Formula & Space group & Functional & Remark & Result \\
\hline
MgGeS$_{3}$ & #14 & r²SCAN+rVV10 & - & elastic stiffness constant C$_{11}$ 22.4 GPa; elastic stiffness constant C$_{12}$ 12.8 GPa; elastic stiffness constant C$_{13}$ 11.8 GPa; elastic stiffness constant C$_{22}$ 17.9 GPa; elastic stiffness constant C$_{23}$ 7.2 GPa; elastic stiffness constant C$_{33}$ 107 GPa \\
MgPdAu & Cmcm & DFT (r2SCAN) & - & elastic stiffness constant C$_{44}$ 62.5 GPa; elastic stiffness constant C$_{55}$ 63.1 GPa; elastic stiffness constant C$_{66}$ 37.2 GPa \\
Cu$_{2}$Pd$_{3}$Mg & #164 & DFT (r2SCAN) & - & elastic stiffness constant C$_{11}$ 249 GPa; elastic stiffness constant C$_{12}$ 110 GPa; elastic stiffness constant C$_{13}$ 86.3 GPa; elastic stiffness constant C$_{33}$ 268 GPa; elastic stiffness constant C$_{44}$ 45.6 GPa; elastic stiffness constant C$_{14}$ -31.4 GPa \\
FeHoC$_{2}$ & #38 & DFT (r2SCAN) & - & elastic stiffness constant C$_{11}$ 201 GPa; elastic stiffness constant C$_{12}$ 66.1 GPa; elastic stiffness constant C$_{13}$ 101 GPa; elastic stiffness constant C$_{22}$ 405 GPa; elastic stiffness constant C$_{23}$ 138 GPa; elastic stiffness constant C$_{33}$ 319 GPa \\
Ca2TaN3 & Cmc21 & DFT (r2SCAN) & - & elastic stiffness constant C$_{11}$ 264 GPa; elastic stiffness constant C$_{12}$ 87.6 GPa; elastic stiffness constant C$_{13}$ 29.4 GPa; elastic stiffness constant C$_{22}$ 167 GPa; elastic stiffness constant C$_{23}$ 68.2 GPa; elastic stiffness constant C$_{33}$ 306 GPa \\
Sn$_{2}$Zr$_{3}$HfC$_{2}$ & #156 & DFT (r2SCAN) & - & elastic stiffness constant C$_{11}$ 245 GPa; elastic stiffness constant C$_{12}$ 67.4 GPa; elastic stiffness constant C$_{13}$ 94.7 GPa; elastic stiffness constant C$_{33}$ 253 GPa; elastic stiffness constant C$_{44}$ 96.6 GPa; elastic stiffness constant C$_{14}$ 0.6 GPa \\
TaCr$_{2}$MnO$_{8}$ & #65 & r²SCAN+U & - & elastic stiffness constant C$_{11}$ 507 GPa; elastic stiffness constant C$_{12}$ 17.2 GPa; elastic stiffness constant C$_{13}$ 145 GPa; elastic stiffness constant C$_{22}$ 445 GPa; elastic stiffness constant C$_{23}$ 159 GPa; elastic stiffness constant C$_{33}$ 490 GPa \\
barium copper niobate (Ba$_{3}$CuNb$_{2}$O$_{9}$) & #12 & DFT (r2SCAN) & elastically unstable & elastic stiffness constant C$_{44}$ -8.1 GPa; elastic stiffness constant C$_{55}$ 76.5 GPa; elastic stiffness constant C$_{66}$ 42.3 GPa; elastic stiffness constant C$_{15}$ 15.2 GPa; elastic stiffness constant C$_{25}$ 15.2 GPa; elastic stiffness constant C$_{35}$ 18.1 GPa \\
Mn$_{2}$GeSe$_{4}$ & #82 & r²SCAN+rVV10 & - & elastic stiffness constant C$_{16}$ 2.4 GPa \\
Rh4BiSb12 & Im-3 & DFT (r2SCAN) & - & elastic stiffness constant C$_{11}$ 187 GPa; elastic stiffness constant C$_{12}$ 50.6 GPa; elastic stiffness constant C$_{44}$ 41.9 GPa \\
MgAgAl & Pnma & DFT (r2SCAN) & - & elastic stiffness constant C$_{11}$ 65.6 GPa; elastic stiffness constant C$_{12}$ 70.6 GPa; elastic stiffness constant C$_{13}$ 58.6 GPa; elastic stiffness constant C$_{22}$ 121 GPa; elastic stiffness constant C$_{23}$ 51.8 GPa; elastic stiffness constant C$_{33}$ 129 GPa \\
Ti$_{2}$LaCaO$_{6}$ & #7 & r²SCAN+U & - & elastic stiffness constant C$_{46}$ -9.1 GPa \\
La5AuTe4 & I4/m & r²SCAN+rVV10 & - & elastic stiffness constant C$_{11}$ 120 GPa; elastic stiffness constant C$_{12}$ 41.6 GPa; elastic stiffness constant C$_{13}$ 16.9 GPa; elastic stiffness constant C$_{33}$ 147 GPa; elastic stiffness constant C$_{44}$ 16.2 GPa; elastic stiffness constant C$_{66}$ 29.5 GPa \\
Bi$_{2}$Pd$_{2}$ZrMg & #122 & DFT (r2SCAN) & - & elastic stiffness constant C$_{11}$ 137 GPa; elastic stiffness constant C$_{12}$ 74.8 GPa; elastic stiffness constant C$_{13}$ 72.0 GPa; elastic stiffness constant C$_{33}$ 136 GPa; elastic stiffness constant C$_{44}$ 44.5 GPa; elastic stiffness constant C$_{66}$ 39.5 GPa \\
FeCa$_{2}$SbO$_{6}$ & #11 & r²SCAN+U & - & elastic stiffness constant C$_{11}$ 262 GPa; elastic stiffness constant C$_{12}$ 107 GPa; elastic stiffness constant C$_{13}$ 112 GPa; elastic stiffness constant C$_{22}$ 301 GPa; elastic stiffness constant C$_{23}$ 109 GPa; elastic stiffness constant C$_{33}$ 278 GPa \\
Mg3BN3 & P63/m & DFT (r2SCAN) & - & elastic stiffness constant C$_{11}$ 295 GPa; elastic stiffness constant C$_{12}$ 59.6 GPa; elastic stiffness constant C$_{13}$ 95.9 GPa; elastic stiffness constant C$_{33}$ 193 GPa; elastic stiffness constant C$_{44}$ 100 GPa \\
ZnPtMg & #63 & DFT (r2SCAN) & - & elastic stiffness constant C$_{44}$ 28.3 GPa; elastic stiffness constant C$_{55}$ 57.6 GPa; elastic stiffness constant C$_{66}$ 36.7 GPa \\
Zr$_{2}$Y$_{2}$S$_{7}$ & #44 & DFT (r2SCAN) & elastically unstable & elastic stiffness constant C$_{11}$ 165 GPa; elastic stiffness constant C$_{12}$ 63.1 GPa; elastic stiffness constant C$_{13}$ 69.2 GPa; elastic stiffness constant C$_{22}$ 149 GPa; elastic stiffness constant C$_{23}$ 68.0 GPa; elastic stiffness constant C$_{33}$ 164 GPa \\
MoVAs$_{2}$ & #26 & DFT (r2SCAN) & - & elastic stiffness constant C$_{11}$ 187 GPa; elastic stiffness constant C$_{12}$ 70.8 GPa; elastic stiffness constant C$_{13}$ 89.2 GPa; elastic stiffness constant C$_{22}$ 249 GPa; elastic stiffness constant C$_{23}$ 102 GPa; elastic stiffness constant C$_{33}$ 230 GPa \\
NiAs$_{2}$O$_{4}$ & #135 & r²SCAN+U & - & elastic stiffness constant C$_{11}$ 89.7 GPa; elastic stiffness constant C$_{12}$ 74.5 GPa; elastic stiffness constant C$_{13}$ 41.4 GPa; elastic stiffness constant C$_{33}$ 160 GPa; elastic stiffness constant C$_{44}$ 38.8 GPa; elastic stiffness constant C$_{66}$ 55.0 GPa \\
iron tetraboride (FeB$_{4}$) & #58 & DFT (r2SCAN) & - & elastic stiffness constant C$_{44}$ 233 GPa; elastic stiffness constant C$_{55}$ 160 GPa; elastic stiffness constant C$_{66}$ 238 GPa \\
Zn$_{2}$Cu$_{7}$Ca$_{3}$ & #166 & DFT (r2SCAN) & - & elastic stiffness constant C$_{11}$ 105 GPa; elastic stiffness constant C$_{12}$ 65.7 GPa; elastic stiffness constant C$_{13}$ 62.7 GPa; elastic stiffness constant C$_{33}$ 134 GPa; elastic stiffness constant C$_{44}$ 30.9 GPa; elastic stiffness constant C$_{14}$ 4.2 GPa \\
La2As4O9 & P-1 & DFT (r2SCAN) & - & elastic stiffness constant C$_{45}$ 0.5 GPa; elastic stiffness constant C$_{46}$ 3.3 GPa; elastic stiffness constant C$_{56}$ -3.1 GPa \\
AlGa$_{2}$PdLa & #119 & DFT (r2SCAN) & - & elastic stiffness constant C$_{11}$ 149 GPa; elastic stiffness constant C$_{12}$ 49.4 GPa; elastic stiffness constant C$_{13}$ 78.7 GPa; elastic stiffness constant C$_{33}$ 144 GPa; elastic stiffness constant C$_{44}$ 42.6 GPa; elastic stiffness constant C$_{66}$ 43.6 GPa \\